Calculated properties

Compound & Space group & Case & Method & Result & experimental value \\
\hline
SiO$_{2}$ (silicon(IV) oxide) & Ibam & point defect Al$_{\mathrm{Si}}$ & the study of a defect (r2SCAN, along one configuration coordinate) & full width at half maximum of the defect emission at 300 K 0.87 eV; Huang-Rhys factor of the defect 15.4 & - \\
NiPtF$_{6}$ & P312 & - & HSEsol & magnetization M 0.25 μ_B/atom & NiPtF6 (LiSbF6 type, R-3): saturation moment per atom 0.136 μB (4.2 K, magnetization vs 1/H) \\